Calculated properties

When ScIrTe [F-43m, no. 216] is calculated with r²SCAN, the volume of the conventional unit cell (Z = 4) is 250.1 Å³.